compound; space group; functional; remark; result
CoPt4Fe3; No. 139; r2SCAN; "not the ground state; doubtful: the cells may be in different spin or electronic states, so their differences needn't come from the stated change"; formation energy from the elements -0.29 eV/atom
PtAlO4; No. 65; PBEsol; -; cell volume per atom 9.9 Å³ per atom